DFT results

PdPt2Au8 (space group C2/m); r2SCAN meta-GGA; cell volume: 369.8 Å³; number of formula units Z: 2; volume per atom: 16.81 Å³
InBi (space group P4/nmm, #129); r2SCAN meta-GGA (remark: doubtful: it relaxed to a cell whose proportions differ from the given one's by over 8%); cell volume (4 atoms): 126.0 Å³
NbRh2 (space group Fd-3m, #227); optB86b-vdW; cell volume (Z = 8): 370.1 Å³; volume per atom: 15.42 Å³
Ca3GdCoO6 (space group R-3c, #167); PBE+U; cell volume (hexagonal axes, 66 atoms): 832.9 Å³